Simulation summary

Task: estimate the PET-OMat-S (machine-learned potential) result for VMoSi (F-43m).
Answer: unit-cell volume 203.5 Å³ and number of formula units Z 4

Task: estimate the DFT-PBEsol result for ZrHfCs2Br6 (P-3m1, no. 164).
Answer: conventional cell volume 314.0 Å³ and number of formula units Z 1

Q: What does DFT-PBEsol give for HfTi3Ge4Si4 (C2)?
A: The unit cell volume (24 atoms) is 363.3 Å³.

Q: What does hybrid DFT (HSE06) give for ordered Mg0.25Cd0.25Zn0.5Te0.25Se0.75 (Pm, no. 6)?
A: The unit cell volume is 429.6 Å³, the number of atoms in the cell is 16 and the volume per atom is 26.85 Å³.